[DFT-r2SCAN] La3SrSbSe4 [P2_1/m]: unit cell volume (36 atoms) = 1110 Å³
[DFT-r2SCAN] Zn4CdMgTe6 [Cm]: unit cell volume = 731.5 Å³, number of formula units Z = 2
[DFT-PBEsol] SiSn [F-43m]: unit cell volume = 215.7 Å³, number of formula units Z = 4
[DFT-r2SCAN] TlLi6Po [R-3m]: unit cell volume (hexagonal axes, 24 atoms) = 466.6 Å³